Simulation summary

r2SCAN meta-GGA run on copper osmium chloride (Cu3OsCl8) (C222, orthorhombic) finished: net magnetic moment = 3.0 μB/formula unit
r²SCAN+rVV10 run on Cs3Sr2MgBi3 (Cmme) finished: net magnetic moment = 0.00 μB/formula unit